Simulation summary

Y2Mn4Al3C3 (C2/c, no. 15); DFT (r2SCAN); Drude plasma frequency 1.89 eV; RMS Fermi velocity 2.02 ×10⁵ m/s; figure of merit ρ_0λ 30.7 ×10⁻¹⁶ Ω m²; smallest intraband plasma frequency 1.77 eV; largest principal plasma frequency 2.08 eV; ρ_0λ along the best axis 27.7 ×10⁻¹⁶ Ω m²
CaN2 (I4/mmm); DFT (r2SCAN); compressive thermal stress along a per unit temperature rise in a fixed cell at room temperature 4.6 MPa/K; b-axis thermal pressure coefficient at room temperature 4.6 MPa/K; ∂P_c/∂T at constant strain at room temperature 4.7 MPa/K
monoclinic Dy2O3, mobile electrons; hybrid DFT (HSE06); Seebeck coefficient at 600 K and a carrier concentration of 1e+18 cm⁻³ -589 uV/K; Seebeck coefficient at 600 K and a carrier concentration of 1e+19 cm⁻³ -392 uV/K; Seebeck coefficient at 600 K and a carrier concentration of 1e+20 cm⁻³ -205 uV/K; Seebeck coefficient at 600 K and a carrier concentration of 1e+21 cm⁻³ -76 uV/K
Sc3RuPt2Ge3 (Amm2, no. 38); DFT (r2SCAN); formation energy per atom -1.0 eV/atom